At the r2SCAN level, Zr2AsN (P4/mmm) shows a cell volume (4 atoms) of 65.97 Å³ and a volume per atom of 16.49 Å³.
At the optPBE-vdW level, monoclinic Cd$_{3}$GaIn$_{2}$S$_{3}$Sb$_{3}$ (Cm) shows a volume of the conventional unit cell (24 atoms) of 734.4 Å³.
According to r2SCAN, cubic MgRu$_{4}$Zr (F$\bar{4}$3m) has a unit cell volume of 383.6 Å³ and a number of formula units Z of 4.
According to r2SCAN+rVV10, orthorhombic GaOZr$_{3}$ (Pnma) has a unit cell volume of 338.2 Å³, a number of atoms in the cell of 20 and a volume per atom of 16.91 Å³.
At the PBE level, WZ InP shows a cell volume (Z = 2) of 105.4 Å³.
At the PBEsol level, orthorhombic PdSi$_{2}$Zr$_{2}$ (Immm) shows a volume of the unit cell (Z = 2) of 166.6 Å³.
At the r2SCAN level, monoclinic CCl$_{2}$N$_{2}$Sr$_{2}$ (C2/m) shows a unit cell volume (14 atoms) of 296.8 Å³ and a volume per atom of 21.20 Å³.
According to PET-MAD-S 1.6 (machine-learned potential), tetragonal N$_{5}$SnY$_{4}$ (I4/m) has a unit-cell volume of 291.1 Å³ and a number of formula units Z of 2.
At the LDA level, K2CsOBr (P4/mmm) shows a cell volume V (Z = 1) of 145.3 Å³ and a volume per atom of 29.06 Å³.
According to r2SCAN, tetragonal Pt$_{2}$RhZn (I$\bar{4}$m2) has a unit cell volume (Z = 2) of 115.5 Å³.
According to SCAN, hexagonal KO (P$\bar{6}$m2) has a unit cell volume of 72.63 Å³, a number of atoms in the cell of 4 and a volume per atom of 18.16 Å³.
According to PBEsol, monoclinic Fe$_{2}$GeMnSi (Pm) has a volume of the unit cell (Z = 4) of 245.6 Å³ and a volume per atom of 12.28 Å³.